Computed values

NaHgOsO4 (Cmcm, no. 63)
functional: r2SCAN+rVV10
enthalpy of formation: -1.0 eV per atom

Sc4InSnC2 (P-6m2)
functional: r2SCAN
enthalpy of formation: -0.8 eV per atom

Zn3Al2S5Se (R3, no. 146)
functional: SCAN
remark: doubtful: it includes the strain energy of another functional's geometry
enthalpy of formation: -1.1 eV per atom

GaAlB2N4 (R3m)
functional: r2SCAN
enthalpy of formation: -0.9 eV per atom

Rb2AgCrCl6 (Fm-3m, no. 225)
functional: r2SCAN
enthalpy of formation: -1.7 eV per atom

Hf4N4AtBr3 (Fmm2, no. 42)
functional: r2SCAN+D3(BJ)
enthalpy of formation: -1.9 eV per atom

TbPtSn (P-62m, no. 189)
functional: r2SCAN
enthalpy of formation: -1.2 eV per atom

BiTa2S7 (P-1, no. 2)
functional: r2SCAN+rVV10
enthalpy of formation: -0.8 eV per atom

ScTiB3 (Cmcm, no. 63)
functional: r2SCAN
enthalpy of formation: -0.9 eV per atom

LiGaSeS (I2_12_12_1, no. 24)
functional: r2SCAN+D4
enthalpy of formation: -1.1 eV per atom

La2FeRu2Ni (C2/m, no. 12)
functional: optPBE-vdW
enthalpy of formation: -0.2 eV per atom

KAsS3 (P2_1, no. 4)
functional: r2SCAN+rVV10
enthalpy of formation: -0.6 eV per atom

K2UCl8 (C2/m, no. 12)
functional: r2SCAN+rVV10
enthalpy of formation: -1.9 eV per atom

Ga9As8N (P31m)
functional: r2SCAN
enthalpy of formation: -0.4 eV per atom

RaSrSe2 (R-3m, no. 166)
functional: optB88-vdW
enthalpy of formation: -2.1 eV per atom

Sc3PtO (Cmcm)
functional: r2SCAN
enthalpy of formation: -1.9 eV per atom

LaZnPb (P63/mmc)
functional: r2SCAN
enthalpy of formation: -0.7 eV per atom

Sc4LiCu2Zn (R-3m, no. 166)
functional: PET-MAD-S 1.6 (machine-learned potential)
enthalpy of formation: -0.2 eV per atom

Ba3Zn3Bi4 (Pnma, no. 62)
functional: r2SCAN
enthalpy of formation: -0.7 eV per atom

Cr3Ir (Pm-3n)
functional: BLYP
enthalpy of formation: -0.1 eV per atom

Cs2Y2PuS6 (C2/m, no. 12)
functional: r2SCAN+rVV10
enthalpy of formation: -2.1 eV per atom

Zr6GaP2 (P-62m, no. 189)
functional: r2SCAN
enthalpy of formation: -1.0 eV per atom

Pb2CdUO8 (Pmmm)
functional: r2SCAN
enthalpy of formation: -1.8 eV per atom

PbHgSe2 (Amm2, no. 38)
functional: r2SCAN+rVV10
enthalpy of formation: -0.3 eV per atom

Sc2WC3 (C2/m, no. 12)
functional: r2SCAN
enthalpy of formation: -0.6 eV per atom

CrNi7As2Te2 (I4/mmm)
functional: r2SCAN
enthalpy of formation: -0.1 eV per atom

C5H4IN2O2Rh (P2_1/c, no. 14)
functional: r2SCAN+rVV10
enthalpy of formation: -0.3 eV per atom

1T-SnSe2 (P-3m1), on the r2SCAN+rVV10 structure
functional: RPA
remark: from white Sn
enthalpy of formation: -0.5 eV per atom
observed: formation enthalpy -124.7 kJ/mol (298 K)

La3ScGe2 (Immm, no. 71)
functional: r2SCAN
enthalpy of formation: -0.7 eV per atom

K3PaBr6 (P21/c)
functional: r2SCAN+rVV10
enthalpy of formation: -1.8 eV per atom

chalcopyrite BeGeN2
functional: HSE06
enthalpy of formation: -0.7 eV per atom

Rb2AgU3Se8 (Cm)
functional: r2SCAN+rVV10
enthalpy of formation: -1.3 eV per atom